Simulation summary

| formula | theory | result |
|---|---|---|
| Ti2AlC(0001)/AlSb(110) junction | r2SCAN+rVV10 | minimum interfacial distance 2.61 Å; interface dipole Δ 0.45 eV |
| Pa-3 PdAs2(100) on R-3m LaCuO2(01-12) | r2SCAN+rVV10 | minimum interfacial distance 1.88 Å; interface dipole Δ 2.20 eV |
| P63/mmc Mg(10-10) on R-3c GaF3(01-12) | r2SCAN+rVV10 | minimum interfacial distance 1.97 Å; interface dipole Δ -2.07 eV |
| Th(100)/BaHI(001) junction | r2SCAN+rVV10 | minimum interfacial distance 3.26 Å; interface dipole Δ 0.47 eV |
| C2/m NbAs2(10-1) on Pnma YAlO3(110) | r2SCAN+rVV10 | minimum interfacial distance 1.94 Å; interface dipole Δ 1.23 eV |
| TiAl3(112)/GaPO4(10-10) junction | r2SCAN+rVV10 | minimum interfacial distance 1.89 Å; interface dipole Δ 0.26 eV |
| Mg(0001)/InGaSb2(100) [zincblende (110)] junction | r2SCAN+rVV10 | minimum interfacial distance 2.78 Å; interface dipole Δ -0.332 eV |
| Cu3VSe4(110)/Y2O3(110) junction | r2SCAN+rVV10 | minimum interfacial distance 1.86 Å |
| HfMo2(111)/Li3Sb(111) junction | r2SCAN+rVV10 | minimum interfacial distance 2.71 Å; interface dipole Δ 2.15 eV |
| Au(110)/InN(11-20) junction | r2SCAN+rVV10 | minimum interfacial distance 2.17 Å; interface dipole Δ 0.285 eV |
| ThNi2(10-10)/LaInO3(100) junction | r2SCAN+rVV10 | minimum interfacial distance 1.89 Å; interface dipole Δ 0.27 eV |
| CoB(001)/LuVO4(110) junction | r2SCAN+rVV10 | minimum interfacial distance 1.43 Å; interface dipole Δ -0.08 eV |